Task: estimate the DD-r²SCANH with spin-orbit coupling result for 2H-WTe2.
Answer: smallest vertical gap relative to the band gap E_g, both from DD-r2SCANH 0.05 eV

Task: estimate the DD-r²SCANH with spin-orbit coupling result for TaZn2N3 [Cmc2_1, no. 36].
Answer: smallest vertical gap relative to the band gap E_g, both from DD-r2SCANH 0.06 eV

Task: estimate the DD-r²SCANH with spin-orbit coupling result for ordered Mg0.25Cd0.75Te [P-43m, no. 215].
Answer: smallest vertical gap relative to the band gap E_g, both from DD-r2SCANH 0.00 eV

Task: estimate the DD-r²SCANH with spin-orbit coupling result for MgHgZn2S4 [I-42m].
Answer: smallest vertical gap relative to the band gap E_g, both from DD-r2SCANH 0.00 eV